DFT results

rhombohedral Ba₂SbBr [R3̄m, No. 166]; DFT (PBEsol); unit cell volume (hexagonal axes, 12 atoms): 485.6 Å³; volume per atom: 40.47 Å³